DFT results

With DFT-r2SCAN, we obtain for Sc₃PS₂ [P3̄m1] an average net Bader charge per Sc atom of 1.66 e, an average net Bader charge per P atom of -1.86 e and an average net Bader charge per S atom of -1.57 e.
Calculations on BaMgIn [Imm2] with DFT-r2SCAN yield an average net Bader charge per Ba atom of 1.11 e, an average net Bader charge per Mg atom of 0.81 e and an average net Bader charge per In atom of -1.92 e.
Calculations on BaSrNi₂O₆ [P6̄m2] with r²SCAN+U yield an average net Bader charge per Ba atom of 1.63 e, an average net Bader charge per Sr atom of 1.69 e, an average net Bader charge per Ni atom of 1.48 e and an average net Bader charge per O atom of -1.05 e.
Calculations on LaPd₆Al₄ [P6̄m2] with DFT-r2SCAN yield an average net Bader charge per La atom of 1.55 e, an average net Bader charge per Pd atom of -1.34 e and an average net Bader charge per Al atom of 1.62 e.
Calculations on GdPuO₄ [I4₁/amd] with r²SCAN+U yield an average net Bader charge per Gd atom of 2.19 e, an average net Bader charge per Pu atom of 2.64 e and an average net Bader charge per O atom of -1.21 e.
Calculations on K₂AmF₆ [Immm] with DFT-r2SCAN yield an average net Bader charge per K atom of 0.90 e, an average net Bader charge per Am atom of 2.68 e and an average net Bader charge per F atom of -0.75 e.
With DFT-r2SCAN, we obtain for Hf₂TaSi₂ [P4/mbm] an average net Bader charge per Hf atom of 1.38 e, an average net Bader charge per Ta atom of 0.30 e and an average net Bader charge per Si atom of -1.53 e.
With DFT-r2SCAN, we obtain for Zr₆Co₂Sn [Immm] an average net Bader charge per Zr atom of 0.93 e, an average net Bader charge per Co atom of -1.95 e and an average net Bader charge per Sn atom of -1.70 e.
Calculations on RbLaBe₂F₈ [R3̄] with DFT-r2SCAN yield an average net Bader charge per Rb atom of 0.92 e, an average net Bader charge per La atom of 2.43 e, an average net Bader charge per Be atom of 1.78 e and an average net Bader charge per F atom of -0.86 e.
Calculations on CaEu₂Ag₃Pb₃ [P6̄m2] with DFT-r2SCAN yield an average net Bader charge per Ca atom of 1.38 e, an average net Bader charge per Eu atom of 1.32 e, an average net Bader charge per Ag atom of -0.56 e and an average net Bader charge per Pb atom of -0.77 e.
With DFT-r2SCAN, we obtain for ZrCu₂Ga₂ [I4/mmm] an average net Bader charge per Zr atom of 1.56 e, an average net Bader charge per Cu atom of -0.33 e and an average net Bader charge per Ga atom of -0.45 e.
Calculations on RbBi(SCN)4 [P21212] with DFT-r2SCAN yield an average net Bader charge per Rb atom of 0.89 e, an average net Bader charge per Bi atom of 1.86 e, an average net Bader charge per C atom of 0.49 e, an average net Bader charge per N atom of -1.44 e and an average net Bader charge per S atom of 0.26 e.
With DFT-r2SCAN, we obtain for TaRh5Zn4 [P4/mmm] an average net Bader charge per Ta atom of 1.51 e, an average net Bader charge per Rh atom of -0.65 e and an average net Bader charge per Zn atom of 0.43 e.
Calculations on CuGaAl [F4̄3m] with DFT-r2SCAN yield an average net Bader charge per Cu atom of -1.61 e, an average net Bader charge per Ga atom of -0.04 e and an average net Bader charge per Al atom of 1.65 e.
Calculations on KH₂PO₃S [Cm] with DFT-r2SCAN yield an average net Bader charge per K atom of 0.88 e, an average net Bader charge per H atom of 0.67 e, an average net Bader charge per P atom of 3.42 e, an average net Bader charge per O atom of -1.50 e and an average net Bader charge per S atom of -1.14 e.
Calculations on Yb₃Ge₈ [P1̄] with DFT-r2SCAN yield an average net Bader charge per Yb atom of 1.40 e and an average net Bader charge per Ge atom of -0.53 e.
With r²SCAN+U, we obtain for ZnFe₂(SeO₃)₄ [Pc] an average net Bader charge per Zn atom of 1.41 e, an average net Bader charge per Fe atom of 2.00 e, an average net Bader charge per Se atom of 2.12 e and an average net Bader charge per O atom of -1.16 e.
Calculations on Rb₂LiCaI₅ [Cmc2₁] with r²SCAN+rVV10 yield an average net Bader charge per Rb atom of 0.83 e, an average net Bader charge per Li atom of 0.89 e, an average net Bader charge per Ca atom of 1.53 e and an average net Bader charge per I atom of -0.82 e.
Calculations on Zr₆FeZn₅ [Immm] with DFT-r2SCAN yield an average net Bader charge per Zr atom of 1.15 e, an average net Bader charge per Fe atom of -1.37 e and an average net Bader charge per Zn atom of -1.10 e.
Calculations on L12 ScIr₃ with DFT-r2SCAN yield an average net Bader charge per Sc atom of 1.64 e and an average net Bader charge per Ir atom of -0.55 e.
Calculations on La3RhNTe [P21/m] with r²SCAN+rVV10 yield an average net Bader charge per La atom of 1.56 e, an average net Bader charge per Rh atom of -1.66 e, an average net Bader charge per N atom of -1.67 e and an average net Bader charge per Te atom of -1.35 e.
Calculations on Mg₅CuAg₄ [P4/mmm] with DFT-r2SCAN yield an average net Bader charge per Mg atom of 1.55 e, an average net Bader charge per Cu atom of -1.61 e and an average net Bader charge per Ag atom of -1.54 e.
With DFT-r2SCAN, we obtain for Fr₃BeH₅ [I4/mcm] an average net Bader charge per Fr atom of 0.79 e, an average net Bader charge per Be atom of 1.61 e and an average net Bader charge per H atom of -0.80 e.
Calculations on NbFeRuIr [Pmmm] with DFT-r2SCAN yield an average net Bader charge per Nb atom of 1.40 e, an average net Bader charge per Fe atom of 0.41 e, an average net Bader charge per Ru atom of -0.59 e and an average net Bader charge per Ir atom of -1.22 e.